At the HSE06 level, a Ti interstitial (Ti_i) in rhombohedral barium metatitanate shows a zero-phonon line energy E_ZPL for capture of a hole by the defect with charge +3 of 2.23 eV, a Franck–Condon shift for hole capture at charge +3 of 0.84 eV, a luminescence band maximum for radiative capture of a hole by the defect with charge +3 of 1.39 eV and an emission bandwidth at room temperature for hole capture by a center of charge +3 of 0.59 eV.